Calculated properties

| crystal | symmetry | case | method | remark | result |
|---|---|---|---|---|---|
| Cs3Tl2Cl9 | R-3c | - | r2SCAN+rVV10 | - | mean electron effective mass 0.64 m_e |
| monoclinic C13H12O5 | P2_1 | - | r2SCAN+rVV10 | - | volume 9.1 Å³/atom |
| Fe(110) on top of MgWO4(010) | - | - | r2SCAN+rVV10 with HSE06 band edges | - | electron barrier 0.577 eV |
| Cd4HgO5 | C2/m | (100) surface, 19.3 Å film | r2SCAN+D3(BJ) | doubtful | work function 4.79 eV |
| La4Bi2S9 | Pnma | (100) surface, ending in half a plane of S over S, La, BiS, Bi, S, S, S, S, La, La, La, S, S, S, S, La, La, La, S, S, S, S, Bi, BiS, La, S, 2 S and S | r2SCAN+rVV10 | - | outer atoms move out from slab middle (S) -0.09 Å |
| Y6RuS4 | Cmcm | - | r²SCAN | - | shear modulus 45.5 GPa; Young's modulus 116 GPa; Poisson ratio 0.27; density 5.07 g/cm³; hydrostatic bulk modulus 84.3 GPa |
| trigonal Li4P2S6 | P-3m1 | F substitutional on S, site 6i at 0.44 0.56 0.75 | r2SCAN with HSE06 band edges | further charges may be stable | transition level above valence band (+1/-1) 1.61 eV; transition level below conduction band (+1/-1) 2.11 eV |
| monoclinic Sc4SiTe3 | P2/c | - | r²SCAN | - | net magnetic moment 0.00 μB/atom |
| ZrSeS on HfSSe | - | - | r2SCAN+rVV10 with HSE06 band edges | this method failed a lab check: barrier for holes | hole barrier from the lower sheet into the upper 0.036 eV |
| monoclinic Y3Ni4In7 | C2/m | - | r²SCAN | - | nearest neighbours (Ni–In) 2.57 Å; nearest neighbours (Y–Ni) 3.08 Å |
| hexagonal SrAu6In4 | P-6 | - | r²SCAN | - | theoretical band gap with spin-orbit coupling 0.00 eV |
| MgP | P42/mnm | - | r2SCAN shifted to the HSE06 gap | - | refractive index at long wavelengths 2.56; electronic permittivity 6.55; refractive index at 589 nm 2.95; birefringence at long wavelengths 0.098; birefringence at 589 nm 0.126; onset of direct absorption at 1 per μm 2.12 eV |
| tetragonal Tm2Cu2In(110) slab | P4/mbm | outermost layer Tm, subsurface 2 In | r²SCAN | - | work function 3.68 eV |
| monoclinic Pd2Au3In2 | C2/m | - | r²SCAN | - | nearest neighbours (Pd–In) 2.77 Å; nearest neighbours (Au–Au) 2.84 Å; nearest neighbours (Pd–Au) 2.86 Å |
| tetragonal RhCu2Al3(110) slab | P4/mmm | 10.7 Å film | r²SCAN | - | surface energy 1.26 J/m2 |
| monoclinic Ru(Se2O5)(SeO4) | Cc | - | r²SCAN | - | mean electron effective mass 7.20 m_e |
| cubic TaMoZn4 | F-43m | - | r²SCAN | - | theoretical band gap 0.00 eV |
| cubic NaAg3ZrS4 | P-43m | - | GAM | - | highest zone-centre vibration of the computed cell 338.9 cm⁻¹; Poisson's ratio (Hill average) 0.303; longitudinal speed of sound in a polycrystal 3.150 km/s; transverse speed of sound in a polycrystal 1.674 km/s; elastic Debye temperature 184.5 K |
| hexagonal LaCo2Al | P6_3/mmc | - | r²SCAN | - | net magnetic moment 0.75 μB/atom |
| monoclinic InGa2As3 | Cc | As on the Ga site, site 4a at 0.0 0.42 -0.0 | HSE06 | - | transition level above valence band (+2/+1) 0.58 eV; transition level below conduction band (+2/+1) 0.42 eV; transition level above valence band (+1/0) 0.93 eV; transition level below conduction band (+1/0) 0.08 eV |
| hexagonal NbPdGa | P6_3/mmc | - | r²SCAN | - | quadrupole coupling size (Pd) 29.5 MHz; highest NQR line (Pd) 8.86 MHz; field gradient Vzz (Ga) 5.73 ×10²¹ V/m²; field gradient's asymmetry (Ga) 0.00; quadrupole coupling size (Ga) 23.7 MHz; highest NQR line (Ga) 11.9 MHz |
| cubic AuIn7 | Fm-3m | - | r²SCAN | - | states at the Fermi level 0.37 per eV per atom |
| orthorhombic Au5In | Cmmm | - | r²SCAN | - | elastic constant (C11) 153 GPa; elastic constant (C12) 127 GPa; elastic constant (C13) 128 GPa; elastic constant (C22) 151 GPa; elastic constant (C23) 133 GPa; elastic constant (C33) 153 GPa |
| monoclinic RaAgAmS3 | C2/m | - | r2SCAN+rVV10 | - | magnetisation 0.45 T; spin polarisation at Fermi level 100 % |
| orthorhombic Ni3Pt3Ga2 | Pmmm | - | r²SCAN | - | states at Fermi level with spin-orbit coupling 0.47 per eV per atom |
| K2TlAsF6 | P1 | - | r2SCAN+SOC | - | valence spin splitting 0.00 meV; valence spin splitting coefficient α 0.10 eV Å; conduction spin splitting 59 meV; conduction spin splitting coefficient α 0.48 eV Å |
| In(101) on top of CdF2(111) | - | - | r2SCAN+rVV10 | this method failed a lab check: a work of adhesion's change between two substrates | work of separation 0.54 J/m²; work of adhesion (at most twice the metal's surface energy) 0.54 J/m²; contact angle 88 degrees |
| non-crystalline Zr–La–O (30.8 at.% Zr, 3 at.% La and 66.2 at.% O) | - | - | r2SCAN+rVV10 | a learned potential made the glass | density 5.627 g/cm³; Young's modulus 130.125 GPa; mean coordination of the cations 6.644; mean bond length 2.174 Å; formation energy -3.676 eV/atom |
| non-crystalline Si–Mg–O (29.1 at.% Si, 6.4 at.% Mg and 64.5 at.% O) | - | - | r²SCAN | a learned potential made the glass | static dielectric constant 4.669 |
| LaNi2Si2 | P4/nmm | - | r²SCAN | - | states at the Fermi level 0.64 per eV per atom |
| tetragonal MgAu5Ge | P4/mmm | - | r²SCAN | - | reflectance (450 nm) 63 %; reflectance (550 nm) 75 %; reflectance (633 nm) 80 %; reflectance (650 nm) 81 % |
| Heusler Ni2MnAl | - | - | r²SCAN | - | unscreened plasma energy of free electrons 6.85 eV; lowest plasmon 16.23 eV; sunlight absorbed by an opaque piece 40 %; daylight through a 10 nm film 34 %; mean interband ε2 from 800 to 2500 nm 6.8 |